Calculated properties

[r2SCAN + spin-orbit coupling] Sr3(AsO4)2 [R-3m, No. 166]: valence spin splitting = 0.00 meV, valence spin splitting coefficient α = 0.00 eV Å, conduction spin splitting = 0.00 meV, conduction spin splitting coefficient α = 0.00 eV Å
[DFT (r2SCAN)] Sr3Ni6Si2P4 [Immm, No. 71]: interband ε2 (3 eV) = 6.4, interband ε2 (5 eV) = 6.5
[r2SCAN+rVV10] NiAg2Sn3 [P63/mmc]: shear modulus = 31 GPa, Young's modulus = 84 GPa
[DFT (r2SCAN)] BaCa(BO3)F [Cm, No. 8]: bulk modulus = 78 GPa
[DFT (r2SCAN)] Mn3FeCo4 [P4/mmm, No. 123]: energy of formation = -0.16 eV/atom
[r2SCAN+U] KCr2TiO8 [C2/m, No. 12]: volume = 15.4 Å³/atom
[r2SCAN+rVV10] CuTeSe3 [P-1, No. 2]: elastic constant (C45) = -4.1 GPa, elastic constant (C46) = 1.3 GPa, elastic constant (C56) = 6.9 GPa
[hybrid DFT (HSE06)] Rb2CdCl4 [I4/mmm], (001) surface, ending in Cl over Rb, from the bulk band edges: surface ionization energy = 6.91 eV
[r2SCAN+rVV10] K2HoYTe4 [P2/m, No. 10]: electron mass (at 3° from the normal to the ab plane) = 0.76 m_e, electron mass (across that direction) = 0.44 m_e
[DFT (r2SCAN)] La4Pt2In [Pbam, No. 55]: field gradient Vzz (In) = -9.61 ×10²¹ V/m², quadrupole coupling size (In) = 179 MHz, highest NQR line (In) = 29.6 MHz
[r2SCAN+rVV10] NaSrI2Br [P21/m]: energy of formation = -1.85 eV/atom
[DFT (r2SCAN)] BeSiAsP [Cc, No. 9]: rms displacement at 298 K (As, a) = 0.072 Å, rms displacement at 298 K (As, b) = 0.072 Å, rms displacement at 298 K (As, c) = 0.073 Å, rms displacement at 298 K (P, a) = 0.073 Å, rms displacement at 298 K (P, b) = 0.073 Å, rms displacement at 298 K (P, c) = 0.072 Å
[r2SCAN+U+rVV10] Mn2IBrCl2 [R3m, No. 160]: shear modulus = 12.1 GPa, Young's modulus = 30.8 GPa, Poisson ratio = 0.27, density = 4.04 g/cm³, hydrostatic bulk modulus = 19.7 GPa, universal anisotropy index = 2.4
[DFT-PBEsol] NaHSe [P21/m]: hole mass (harmonic mean over directions) = 0.563 m_e, shear modulus (Hill average) = 7.06 GPa, Young's modulus (Hill average) = 18.95 GPa, Poisson's ratio (Hill average) = 0.343, longitudinal speed of sound in a polycrystal = 3.124 km/s
[r2SCAN+rVV10] Fr3Hg2Cl2F5 [I4/mmm, No. 139]: electrons per atom (filled shells, Hg 5d) = 9.9, band centre from the valence band top (filled shells, Hg 5d) = -4.63 eV, electrons per atom (filled shells, Cl 3p) = 5.6, band centre from the valence band top (filled shells, Cl 3p) = -1.59 eV, electrons per atom (filled shells, F 2p) = 5.8, band centre from the valence band top (filled shells, F 2p) = -2.25 eV
[DFT-PBEsol] SrRuSn3 [I4mm], (100) surface, 7.2 Å film: work function = 3.96 eV
[DFT (r2SCAN)] Ca3Au7Si2 [P2/m, No. 10]: colour CIELAB (L*) = 80, colour CIELAB (a*) = -1, colour CIELAB (b*) = 5, colour CIELAB (C*) = 5
[r2SCAN+rVV10] As2TeSe2 [R3m, No. 160]: electron mass (in the ab plane) = 0.11 m_e, electron mass (along c) = 0.41 m_e
[r2SCAN+rVV10] Rb2Sm2PaTe6 [C2/m, No. 12]: other spins edge below the valence band top = 0.91 eV, other spins edge above the conduction band bottom = 0.09 eV
[DFT (r2SCAN)] Ti4CN3 [R-3m, No. 166]: bulk modulus = 288 GPa
[r2SCAN+rVV10] ZnSiAs2(100) (I-42d)/CuCl(100) (F-43m), fit 2: work of separation = 1.01 J/m², shortest distance across = 2.24 Å, interface dipole = -0.32 eV
[r2SCAN+rVV10] RbK2Tl3Cl6 [C2/m, No. 12]: computed least direct gap with spin-orbit coupling = 3.79 eV
[DFT (r2SCAN)] NpAsS [P2_1/m, No. 11] (remark: metallic, and in good metals electrons carry most of the heat): bulk over shear modulus = 1.39, longitudinal sound speed = 4.13 km/s, transverse sound speed = 2.51 km/s, mean sound speed = 2.77 km/s, Debye temperature = 295 K, minimum lattice thermal conductivity = 0.65 W/(m K)
[WC] In2Ga2As3Sb [Amm2, No. 38]: computed band gap = 0.00 eV